Compound & Space group & System & Theory & Remark & Result & measured \\
\hline
DyLi$_3$Sb$_2$ & #164 & Pr on the Dy site, at the allowed chemical potentials that minimize its formation energy & r2SCAN with HSE06 band edges & - & defect formation enthalpy with the Fermi energy at midgap 0.07 eV & - \\
AuCo$_3$Ca$_2$ & #166 & ε$_{biax}$ = +1% in the (10$\bar{1}$0) plane & CHGNet 0.3.0 (machine-learned potential) & - & lowest zone-center optical phonon frequency (negative if imaginary) -80.93 cm-1 & - \\
SnCeCsSe$_3$ & #11 & - & r2SCAN+rVV10 & - & onset of opposite-spin states below the top of the valence band 0.85 eV; width of the fully spin-polarized energy window above the CBM 0.03 eV & - \\
HgSe & Pmn21 & (100) surface, 3.9 Å film & r2SCAN meta-GGA & - & theoretical minimum vertical band gap 1.211 eV & bulk HgSe (F-43m): band gap 0.0 eV (zero-gap material) \\
largely disordered Mg3V on amorphous Al2O3 with 7 O/nm² between them & - & - & r2SCAN with HSE06 band edges & a learned potential made the glass; doubtful & p-type barrier height 5.096 eV & - \\
TiV3O8 & Cm & (010) surface, ending in TiV3O8 over TiV3O8 & r2SCAN meta-GGA & - & E$_{surf}$ 0.88 J m-2 & - \\
PdAg$_2$LiCl$_6$ & #1 & - & r2SCAN meta-GGA & - & hull distance 43 meV/atom; E$_{coh}$ per atom 2.80 eV/atom; crystallographic density D$_x$ 3.93 g/cm^3 & - \\
cuprous telluride & #164 & - & HSE06 hybrid DFT & - & theoretical smallest direct band-gap energy E$_g$,dir 1.21 eV; crystallographic density D$_x$ 6.67 g/cm^3; decomposition energy ΔE$_d$ (compound minus competing phases) -10 meV/atom & Cu2Te (hexagonal, P6/mmm): density 7.34 g/cm³ \\
chalcopyrite silver gallium diselenide & #122 & Sr on the Ag site, at the allowed chemical potentials that minimize its formation energy & r2SCAN with HSE06 band edges & further charges may be stable & defect formation energy ΔH$_D$,q (q = +1, E$_F$ = E$_V$) 0.46 eV; defect formation energy ΔH$_D$,q (q = 0, E$_F$ = E$_V$) 1.84 eV & - \\
CdZnSe$_4$ & #14 & shear strain of +2.25% between the [001] and [010] directions & CAM-B3LYP & - & theoretical bandgap energy 4.35 eV & - \\
Cu$_3$HfSeS$_3$ & #160 & - & r2SCAN meta-GGA & - & density of states within about 0.4 eV of the Fermi energy 0.712 states/eV per atom; ω$_{max}$(Γ) of the simulation cell 381.5 cm-1; ΔE$_{mix}$ vs. P$\bar{4}$3m HfCu$_3$S$_4$ and P$\bar{4}$3m HfCu$_3$Se$_4$ -3.534 meV/atom & - \\
RuFeN$_4$ & #18 & superlattice, 2/2 stacking & DFT-LDA & - & density of states within about 0.4 eV of the Fermi energy 0.688 states/eV per atom & - \\
Pb3Zn3WO6(PO4)2 & P321 & - & r2SCAN meta-GGA & - & upper limit of the phonon spectrum 1114 cm-1; highest LO phonon frequency at Γ 1105 cm-1; average phonon frequency ⟨ω⟩ 374 cm-1; Debye temperature θ$_D$ from the average phonon frequency 717 K; largest phonon DOS gap 132 cm-1; ZPE 69.5 meV/atom & - \\
(001) VNbO$_5$ surface & #85 & - & r2SCAN+U+rVV10 & - & VBM depth below vacuum 9.07 eV & - \\
Sc4RhZn & F-43m & - & r2SCAN meta-GGA & - & reflectivity for light of wavelength 450 nm 48 %; reflectivity for light of wavelength 550 nm 61 %; reflectivity for light of wavelength 633 nm 56 %; reflectivity for light of wavelength 650 nm 55 % & - \\
Pd(111) on a MoSi$_2$(110) substrate & - & - & r2SCAN+rVV10 & this method failed its lab check & interface separation energy 4.53 J m-2; adhesion work (no more than twice the surface energy of the metal) 3.78 J m-2; θ$_c$ 0 ° & - \\
LaB6 & Pm-3m & - & r2SCAN meta-GGA & - & net spin moment 0.00 μB per atom & - \\
Mg2VO3 & P-3m1 & V 2p core level, reference: vanadium, in space group 229 & r2SCAN meta-GGA & - & core-level shift excluding final-state screening -0.88 eV & - \\
ZrBa$_6$S$_8$ & #225 & hole transport & r2SCAN + spin-orbit coupling & - & S (900 K, doping 1e+18 cm⁻³) 807 uV/K; S (900 K, doping 1e+19 cm⁻³) 609 uV/K; S (900 K, doping 1e+20 cm⁻³) 411 uV/K; S (900 K, doping 1e+21 cm⁻³) 214 uV/K & - \\
MgIr4ZnGa2 & P4/mmm & - & r2SCAN meta-GGA & - & reflectance trough wavelength 700 nm; reflectance at the dip 39 % & - \\
NiRhLa & #74 & - & PET-OMat-S (machine-learned potential) & - & lowest zone-center optical phonon frequency (negative if imaginary) 84.72 cm-1 & - \\
SiSeS & #46 & 600 K & r2SCAN+rVV10 & - & upper cut-off frequency enclosing 50% of the integrated spectral thermal conductivity κ(ω) 59 cm-1; upper cut-off frequency enclosing 90% of the integrated spectral thermal conductivity κ(ω) 246 cm-1 & - \\
Al$_3$Zr$_5$ & #140 & [001] axis strained uniaxially by -2.25% & BEEF-vdW & doubtful: the average over energy may be far from the value at the Fermi level itself, and can even change the other way & density of states within about 0.4 eV of the Fermi energy 1.116 states/eV per atom & - \\
InCd$_6$Sb$_4$I$_3$ & #146 & - & r2SCAN meta-GGA & - & atomic volume 37.4 Å3/atom & - \\